First-principles data

r2SCAN run on HfZrIr2 (#63) finished: formation enthalpy = -1.0 eV/atom
r2SCAN run on Ir0.75Rh0.25Ge (#62), randomly mixed alloy finished: formation enthalpy = -0.4 eV/atom
r2SCAN+rVV10 run on K2CaHfSe4 (#10) finished: formation enthalpy = -1.8 eV/atom
r2SCAN+D3(BJ)-ATM run on Pd5Ag4Zn (#123) (remark: doubtful: it includes the strain energy of another functional's geometry) finished: formation enthalpy = -0.2 eV/atom